crystal & symmetry & method & result \\
\hline
Ta2Ir2InSb & No. 122 & r²SCAN & linear pressure coefficient of Eg 0.7 meV/GPa; calculated hydrostatic deformation potential of the gap (dE_g/dlnV) -0.13 eV; calculated volume deformation potential of the minimum direct band gap -0.13 eV; bulk modulus under hydrostatic loading 195 GPa \\
Cu2ZnSiSe2S2 & C2 & r²SCAN & linear pressure coefficient of Eg 60.4 meV/GPa; calculated hydrostatic deformation potential of the gap (dE_g/dlnV) -4.81 eV; calculated volume deformation potential of the minimum direct band gap -4.81 eV; bulk modulus under hydrostatic loading 79.7 GPa \\
BaScO2F & No. 123 & r²SCAN & linear pressure coefficient of Eg 21.4 meV/GPa; calculated hydrostatic deformation potential of the gap (dE_g/dlnV) -2.75 eV; calculated volume deformation potential of the minimum direct band gap -2.13 eV; bulk modulus under hydrostatic loading 128 GPa \\
AlCrNbO6 & No. 102 & r²SCAN+U & linear pressure coefficient of Eg 6.0 meV/GPa; calculated hydrostatic deformation potential of the gap (dE_g/dlnV) -1.42 eV; calculated volume deformation potential of the minimum direct band gap -1.65 eV; relative change in magnetic moment per unit volumetric strain, (dM/M)/(dV/V) 0.80; bulk modulus under hydrostatic loading 239 GPa \\
SrTiF5 & C2/c & r²SCAN+U & linear pressure coefficient of Eg -16.6 meV/GPa; calculated hydrostatic deformation potential of the gap (dE_g/dlnV) 0.83 eV; calculated volume deformation potential of the minimum direct band gap 0.77 eV; relative change in magnetic moment per unit volumetric strain, (dM/M)/(dV/V) 0.08; bulk modulus under hydrostatic loading 50.3 GPa \\
C26H26O8 & No. 2 & r²SCAN+rVV10 & linear pressure coefficient of Eg -167 meV/GPa; calculated hydrostatic deformation potential of the gap (dE_g/dlnV) 1.91 eV; calculated volume deformation potential of the minimum direct band gap 1.48 eV; bulk modulus under hydrostatic loading 11.5 GPa \\
Ag2SiTeS4 & P1 & r²SCAN+rVV10 & linear pressure coefficient of Eg -15.1 meV/GPa; calculated hydrostatic deformation potential of the gap (dE_g/dlnV) 0.56 eV; bulk modulus under hydrostatic loading 37.2 GPa \\
Ba3Cu2O5 & No. 71 & r²SCAN & linear pressure coefficient of Eg 2.5 meV/GPa; calculated hydrostatic deformation potential of the gap (dE_g/dlnV) -0.24 eV; calculated volume deformation potential of the minimum direct band gap -0.41 eV; relative change in magnetic moment per unit volumetric strain, (dM/M)/(dV/V) 0.10; bulk modulus under hydrostatic loading 97.3 GPa \\
SrCa2AsN & P4/mmm & r²SCAN & linear pressure coefficient of Eg -8.7 meV/GPa; calculated hydrostatic deformation potential of the gap (dE_g/dlnV) 0.53 eV; calculated volume deformation potential of the minimum direct band gap 0.53 eV; bulk modulus under hydrostatic loading 60.9 GPa \\
CaFe5O7 & No. 63 & r²SCAN+U & linear pressure coefficient of Eg -18.5 meV/GPa; calculated hydrostatic deformation potential of the gap (dE_g/dlnV) 2.89 eV; calculated volume deformation potential of the minimum direct band gap 3.00 eV; relative change in magnetic moment per unit volumetric strain, (dM/M)/(dV/V) 0.10; bulk modulus under hydrostatic loading 156 GPa \\
CuH2C10O4F12 & No. 2 & r²SCAN+rVV10 & linear pressure coefficient of Eg 1.2 meV/GPa; calculated hydrostatic deformation potential of the gap (dE_g/dlnV) -0.01 eV; calculated volume deformation potential of the minimum direct band gap 0.47 eV; bulk modulus under hydrostatic loading 12.0 GPa \\
Ag6CuF8 & No. 12 & r²SCAN & linear pressure coefficient of Eg -22.1 meV/GPa; calculated hydrostatic deformation potential of the gap (dE_g/dlnV) 1.00 eV; calculated volume deformation potential of the minimum direct band gap 0.30 eV; relative change in magnetic moment per unit volumetric strain, (dM/M)/(dV/V) -0.03; bulk modulus under hydrostatic loading 45.3 GPa \\